DFT results

[r2SCAN] SrPd5Te2 (strontium palladium telluride) (Immm): C44 = 6.2 GPa, C55 = 17.7 GPa, C66 = 11.7 GPa